Simulation summary

r2SCAN predicts that ZnLi₂F₄ (space group R3̄) has a volume of the conventional unit cell (hexagonal axes) of 1617 Å³ and a number of atoms in the cell of 126.
r2SCAN+D3(BJ) gives Ba₃As₂P (space group P6̄2m) a unit cell volume of 415.9 Å³ and a number of formula units Z of 2.
PBEsol predicts that Ru3Ir2Ni2 (space group R-3m) has a conventional cell volume (hexagonal axes) of 270.4 Å³ and a number of atoms in the cell of 21.
MACE-MPA-0 (machine-learned potential) gives Ni₂ScLa (space group Amm2) a volume of the unit cell of 158.1 Å³ and a number of atoms in the cell of 8.
r2SCAN predicts that YPd3Au4 (space group I4/mmm) has a volume of the conventional unit cell (16 atoms) of 279.2 Å³.
SevenNet-l3i5 (machine-learned potential) predicts that AlGaNSb (space group P3m1) has a unit-cell volume (8 atoms) of 142.0 Å³.
PBEsol gives SnAl₄Pt (space group P4/mmm) a unit-cell volume of 117.9 Å³, a number of atoms in the cell of 6 and a volume per atom of 19.65 Å³.
r2SCAN+rVV10 predicts that PaGaBr₆ (space group C2/m) has a cell volume V (Z = 2) of 559.8 Å³ and a volume per atom of 34.99 Å³.
HSE06+D3 predicts that PtO2 (space group I41/amd) has a volume of the conventional unit cell (12 atoms) of 142.6 Å³.
r2SCAN gives cubic iron germanide a unit cell volume of 105.4 Å³, a number of formula units Z of 4 and a volume per atom of 13.17 Å³.
r2SCAN+rVV10 gives GeSi₄H₂Br (space group C2/m) a cell volume of 682.2 Å³ and a number of formula units Z of 4.
r2SCAN gives Be₂TeSe (space group P4̄m2) a unit cell volume (4 atoms) of 79.64 Å³.
PBEsol gives VTiCa₂O₆ (space group P4/mmm) a unit-cell volume (10 atoms) of 109.9 Å³.
r2SCAN gives Ru₂Ni (space group P3̄m1) a unit cell volume of 38.22 Å³, a number of formula units Z of 1 and a volume per atom of 12.74 Å³.
PBEsol gives Al₄CuNi₂Pt (space group P4mm) a volume of the unit cell (Z = 1) of 101.3 Å³.
PBEsol predicts that TiNdGe (space group P4/nmm) has a volume of the conventional unit cell (6 atoms) of 128.4 Å³ and a volume per atom of 21.41 Å³.
r2SCAN+D3(BJ)-ATM gives NbCuO₃ (space group P1̄) a volume of the unit cell (Z = 2) of 121.0 Å³.
PBE gives MoNb (space group Cmmm) a volume of the conventional unit cell of 67.22 Å³ and a number of atoms in the cell of 4.
PBEsol gives AlInN2 (space group R3m) a unit cell volume (hexagonal axes, 12 atoms) of 154.7 Å³.
RPBE gives CdSnPSb (space group R3m) a unit-cell volume (hexagonal axes) of 395.1 Å³ and a number of formula units Z of 3.
PBE predicts that SnCa₂Te₂I₂ (space group R3̄m) has a unit cell volume (hexagonal axes) of 820.9 Å³ and a number of formula units Z of 3.
PBEsol predicts that In₅As₃Sb₂ (space group R3m) has a unit-cell volume (hexagonal axes) of 921.9 Å³ and a number of atoms in the cell of 30.
PBE gives MoSb (space group P6̄m2) a cell volume V (Z = 1) of 39.94 Å³ and a volume per atom of 19.97 Å³.
PET-OMat-S (machine-learned potential) gives Sn5C4Ge (space group Imm2) a cell volume of 370.6 Å³ and a number of atoms in the cell of 20.
PBEsol gives SnGePb₈ (space group Imm2) a unit cell volume of 771.3 Å³ and a number of formula units Z of 2.
PBEsol predicts that dimanganese trioxide (Mn₂O₃) (space group Pbca) has a unit cell volume of 800.8 Å³ and a number of formula units Z of 16.
HSE06 predicts that Zn₂Mg₅O₇ (space group C2/m) has a volume of the conventional unit cell (Z = 2) of 263.5 Å³ and a volume per atom of 9.410 Å³.
PBEsol gives SnMg₅O₆ (space group Cm) a volume of the conventional unit cell of 314.2 Å³ and a number of atoms in the cell of 24.
PBEsol gives nickel monoaluminide (NiAl) (space group R3̄m) a unit cell volume (hexagonal axes) of 70.37 Å³ and a number of formula units Z of 3.
r2SCAN predicts that Ti₃CsO₆ (space group Immm) has a volume of the conventional unit cell of 590.4 Å³ and a number of atoms in the cell of 40.
MACE-MPA-0 (machine-learned potential) gives CuCs₅As₂ (space group R3̄m) a conventional cell volume (hexagonal axes, 24 atoms) of 963.1 Å³ and a volume per atom of 40.13 Å³.
PET-MAD-S 1.6 (machine-learned potential) predicts that ZnAgIn (space group P6̄m2) has a volume of the unit cell of 56.49 Å³, a number of atoms in the cell of 3 and a volume per atom of 18.83 Å³.